[r2SCAN meta-GGA] GaPt9Zr2 (space group P4/mmm): mean ε2 over 800–2500 nm (interband only, no Drude term) = 26
[r2SCAN meta-GGA] GaAg6Mg (space group P4/mmm): mean ε2 over 800–2500 nm (interband only, no Drude term) = 30
[r2SCAN meta-GGA] HfTaC (space group Pnma): mean ε2 over 800–2500 nm (interband only, no Drude term) = 23
[r2SCAN meta-GGA] Au8Pd4Ba (space group I4/mmm): mean ε2 over 800–2500 nm (interband only, no Drude term) = 38
[r2SCAN+rVV10] YSbTe (space group P4/nmm): mean ε2 over 800–2500 nm (interband only, no Drude term) = 11
[r2SCAN meta-GGA] AlTm2Si2 (space group Immm): mean ε2 over 800–2500 nm (interband only, no Drude term) = 18
[r2SCAN meta-GGA] CuSrGe2 (space group Cmcm): mean ε2 over 800–2500 nm (interband only, no Drude term) = 21
[r2SCAN meta-GGA] CuTiHf (space group I4mm): mean ε2 over 800–2500 nm (interband only, no Drude term) = 40
[r2SCAN meta-GGA] MgLa3C4 (space group C2/m): mean ε2 over 800–2500 nm (interband only, no Drude term) = 24
[r2SCAN+rVV10] SnLa4As2S (space group P2/m): mean ε2 over 800–2500 nm (interband only, no Drude term) = 15
[r2SCAN meta-GGA] SmFe4Al8 (space group I4/mmm): mean ε2 over 800–2500 nm (interband only, no Drude term) = 32
[r2SCAN meta-GGA] Pt6Pd5Hf (space group P2/m): mean ε2 over 800–2500 nm (interband only, no Drude term) = 56